First-principles data

[r²SCAN+U+rVV10] Fe3Sb2O4Br4 (Cmce, orthorhombic): CBM effective mass = 1.20 m₀
[r²SCAN+rVV10] K2Se (Pnma, orthorhombic): CBM effective mass = 0.30 m₀
[r²SCAN+rVV10] K2TlInI4 (P2/m, monoclinic): CBM effective mass = 0.44 m₀
[r²SCAN+rVV10] Ra2Ca2Bi2S (I4/mmm): CBM effective mass = 0.27 m₀
[r²SCAN] stannite Cu2MnSnS4 (I-42m, tetragonal): CBM effective mass = 0.25 m₀
[HISS] Ca2InO3F (P4/nmm, tetragonal): CBM effective mass = 0.42 m₀
[HSE06+D3(BJ)] LaH2I (R-3m, rhombohedral): CBM effective mass = 1.31 m₀
[r²SCAN] Ag2HgO4 (I41/a, tetragonal): CBM effective mass = 2.70 m₀
[GGA-PBEsol] LaY3Hf4O14 (R-3m), -1.5% biaxial strain in the (0001) plane, other dimensions held: CBM effective mass = 0.67 m₀
[r²SCAN] KMg2Cl5 (Cmcm): CBM effective mass = 0.44 m₀
[r²SCAN] MgCdZnO3 (Cm, monoclinic): CBM effective mass = 0.23 m₀
[r²SCAN+rVV10] C38H38O4 (P-1): CBM effective mass = 1.60 m₀